Computed values

Sc2Pd9In (P4/mmm, #123) was studied in DFT (r2SCAN), where its hull distance equals 3 meV/atom, its crystal binding energy relative to isolated atoms equals 4.69 eV/atom, its total DOS at the Fermi energy equals 0.59 per eV per atom, its γ_band equals 16.6 mJ/(mol K²) and its mass density equals 10.18 g/cm³.
Sc2Rh (I4/mcm, #140) was studied in PET-OMat, by thermodynamic integration, where its melting point predicted by a universal machine-learning interatomic potential equals 977 K, its heat of fusion by a universal potential equals 19.5 kJ/mol and its volume change on melting (universal potential) equals 0.6 %.